Simulation summary

* In2V2O7 (C2/m): r2SCAN lowest optical vibration 122 cm⁻¹
* Ag3F5 (C2/m): r2SCAN bulk modulus 65 GPa
* Li6Nd(BO3)3 (P21/c): r2SCAN shear modulus 39.3 GPa, Young's modulus 101 GPa, Poisson ratio 0.29, density 3.08 g/cm³, hydrostatic bulk modulus 78.5 GPa, universal anisotropy index 0.49
* U3Ru4P4 (Immm): r2SCAN density 11.69 g/cm³, energy above competing phases 49 meV/atom, cohesive energy 5.92 eV/atom, states at Fermi level 0.74 per eV per atom
* LaMgAuSn (F-43m): r2SCAN states at the Fermi level per eV per atom of its element (La 5d) 0.19, states at the Fermi level per eV per atom of its element (La 4f) 0.071, states at the Fermi level per eV per atom of its element (Au 5d) 0.020, states at the Fermi level per eV per atom of its element (Sn 5s) 0.018, states at the Fermi level per eV per atom of its element (Sn 5p) 0.16
* CuZn2WO6 (P1): HSE06 sizes of the largest moments within atomic spheres (Cu) 0.75 μB
* Pd9Cu2Ag (P4/mmm): r2SCAN shear modulus 50.1 GPa, Young's modulus 137 GPa, Poisson ratio 0.37, density 11.3 g/cm³, hydrostatic bulk modulus 171 GPa, universal anisotropy index 1.2
* PtTl on a-Al2O3: r2SCAN (remark: a learned potential made the glass) work function of the parted electrode 3.81 eV, unrelaxed work of separation 0.307 J/m²
* TiPt4Zn3 (Pmma): r2SCAN plasma frequency 4.02 eV, rms Fermi velocity 5.75 ×10⁵ m/s, resistivity times mean free path 18.4 ×10⁻¹⁶ Ω m², lowest plasma frequency 3.55 eV, highest plasma frequency 4.30 eV, resistivity times mean free path along best axis 15.6 ×10⁻¹⁶ Ω m²
* Pd2Pt8Sb (C2/m): r2SCAN calculated band gap with spin-orbit coupling 0.00 eV
* In6N2P3As (P3m1): MACE-MPA-0 (machine-learned potential) formation energy -0.01 eV/atom
* Lu2TiO5 (C2/c), electrons: HSE06+SOC Seebeck coefficient at 300 K (doping 1e+18 per cm³) -705 μV/K, Seebeck coefficient at 300 K (doping 1e+19 per cm³) -507 μV/K, Seebeck coefficient at 300 K (doping 1e+20 per cm³) -309 μV/K, Seebeck coefficient at 300 K (doping 1e+21 per cm³) -120 μV/K
* Ba2LaSbO6 (Fm-3m): SevenNet-l3i5 (machine-learned potential) formation energy -2.62 eV/atom
* Ba2RuHgN (P4/mmm): r2SCAN bulk modulus 61 GPa
* VAs (P-6m2): r2SCAN unscreened plasma energy of free electrons 1.91 eV, least unscreened plasma energy over polarisations 1.64 eV, lowest plasmon 21.11 eV, sunlight absorbed by an opaque piece 46 %, daylight through a 10 nm film 19 %, width of hyperbolic range 0.00 eV
* K3AuO2 (P42/mnm): r2SCAN+SOC r2SCAN gap with the coupling 2.48 eV
* Ti2TaSi2 (P4/mbm): r2SCAN resistivity times mean free path along worst axis 23.2 ×10⁻¹⁶ Ω m²
* Na3NdSc2Te6 (C2/m), neodymium antisite on the sodium site (Nd_Na), 2a site at (0, 0, 0): r2SCAN+rVV10 with HSE06 band edges (remark: further charges may be stable; 4f levels left out) transition level above valence band (+2/+1) 1.40 eV, transition level below conduction band (+2/+1) 0.12 eV, transition level above valence band (+1/0) 1.49 eV, transition level below conduction band (+1/0) 0.03 eV
* MgPd3Pt2 (P21/m): r2SCAN nearest neighbours (Mg–Pd) 2.73 Å, nearest neighbours (Mg–Pt) 2.73 Å, nearest neighbours (Pd–Pt) 2.74 Å
* Nd3MnGaS7 (P63): r2SCAN and HSE06 static dielectric constant 16.6
* MgBeS2 (I-42d), nitrogen incorporated on the sulfur sublattice (N_S), Δμ at the growth limit of lowest defect ΔHf: r2SCAN with HSE06 band edges formation energy with Fermi level at valence band top (charge +2) 2.04 eV, formation energy with Fermi level at valence band top (charge +1) 2.12 eV, formation energy with Fermi level at valence band top (charge 0) 2.79 eV, formation energy with Fermi level at valence band top (charge -1) 3.96 eV
* V2MoO8 (C2/m): r2SCAN nearest neighbours (V–O) 1.59 Å, nearest neighbours (Mo–O) 1.85 Å
* BiMg2O2(PO4) (Cmcm), (0 1 0) slab, terminated by 2 O over P: r2SCAN outer atoms move out from slab middle (O) -0.40 Å
* HfVGa (I4/mmm): r2SCAN elastic constant (C11) 169 GPa, elastic constant (C12) 123 GPa, elastic constant (C13) 80.7 GPa, elastic constant (C33) 286 GPa, elastic constant (C44) 91.7 GPa, elastic constant (C66) 151 GPa
* CuNbTe2 (P63mc): rev-vdW-DF2 volume 23.2 Å³/atom
* CaLaAg4Si4 (P4/mmm): r2SCAN nearest neighbours (Si–Si) 2.30 Å, nearest neighbours (Ag–Si) 2.59 Å, nearest neighbours (Ca–Si) 3.24 Å, nearest neighbours (La–Si) 3.24 Å
* In2Se3 (Cc), fluorine incorporated on the selenium sublattice (F_Se), 4a site at (0.12, 0.42, 0.35): DD-RSH-CAM (remark: further charges may be stable) transition level above valence band (+1/-1) 1.68 eV, transition level below conduction band (+1/-1) 0.14 eV
* Ca3Zn2P4 (C2/m): r2SCAN elastic constant (C44) 47.7 GPa, elastic constant (C55) 41.7 GPa, elastic constant (C66) 30.2 GPa, elastic constant (C15) 1.4 GPa, elastic constant (C25) -1.4 GPa, elastic constant (C35) 12.4 GPa
* LaSc3Co (Pm-3m): r2SCAN permittivity at 633 nm (ε1) 4.6, permittivity at 633 nm (ε2) 22
* CaRh2GaGe (I4mm), (100) surface, 8.3 Å film: r2SCAN surface energy 1.58 J/m2
* LiAlTe2 (I-42d), N on Te's site, in the growth that favours it most: r2SCAN+rVV10 with HSE06 band edges (remark: further charges may be stable) formation energy with Fermi level in mid gap 2.20 eV
* Sc12Os3Br16 (P-1): r2SCAN+rVV10 sizes of spin moments (with spin-orbit coupling, Sc) 0.15 μB, net spin moment (with spin-orbit coupling) 3.72 μB per formula unit